Calculations on orthorhombic BiO7Y3 (space group Cmcm) (300 K) with r²SCAN yield a lattice thermal conductivity within one 100 nm grain (a) of 2.0 W/(m K), a lattice thermal conductivity within one 100 nm grain (b) of 1.7 W/(m K) and a lattice thermal conductivity within one 100 nm grain (c) of 2.4 W/(m K). Calculations on orthorhombic Na2O4Pd3 (space group Immm) (600 K) with r²SCAN yield a lattice thermal conductivity within one 100 nm grain (a) of 11 W/(m K), a lattice thermal conductivity within one 100 nm grain (b) of 7.3 W/(m K) and a lattice thermal conductivity within one 100 nm grain (c) of 1.8 W/(m K). With r²SCAN, we obtain for monoclinic Ba2F4MoO3 (space group Cc) (300 K) a lattice thermal conductivity within one 100 nm grain (a) of 1.1 W/(m K), a lattice thermal conductivity within one 100 nm grain (b) of 0.87 W/(m K) and a lattice thermal conductivity within one 100 nm grain (c) of 1.5 W/(m K). With r2SCAN+U, we obtain for trigonal Ag2AlFeO4 (space group P-3m1) (300 K) a lattice thermal conductivity within one 100 nm grain (a) of 18 W/(m K), a lattice thermal conductivity within one 100 nm grain (b) of 18 W/(m K) and a lattice thermal conductivity within one 100 nm grain (c) of 13 W/(m K). With r²SCAN, we obtain for RuIrF6 (space group P312) (at 600 K) a lattice thermal conductivity within one 100 nm grain (a) of 2.9 W/(m K), a lattice thermal conductivity within one 100 nm grain (b) of 2.9 W/(m K) and a lattice thermal conductivity within one 100 nm grain (c) of 4.7 W/(m K). With r2SCAN+U, we obtain for orthorhombic CaFe3O5 (space group Cmcm) (600 K) a lattice thermal conductivity within one 100 nm grain (a) of 3.4 W/(m K), a lattice thermal conductivity within one 100 nm grain (b) of 2.4 W/(m K) and a lattice thermal conductivity within one 100 nm grain (c) of 2.4 W/(m K). Calculations on tetragonal Bi2HfNi4Sb2Zr2 (space group I-42m) (300 K) with r²SCAN yield a lattice thermal conductivity within one 100 nm grain (a) of 3.5 W/(m K), a lattice thermal conductivity within one 100 nm grain (b) of 3.5 W/(m K) and a lattice thermal conductivity within one 100 nm grain (c) of 2.8 W/(m K). With r2SCAN+rVV10, we obtain for rhombohedral CoGeTe3 (space group R-3) (300 K) a lattice thermal conductivity within one 100 nm grain (a) of 6.4 W/(m K), a lattice thermal conductivity within one 100 nm grain (b) of 6.4 W/(m K) and a lattice thermal conductivity within one 100 nm grain (c) of 0.61 W/(m K).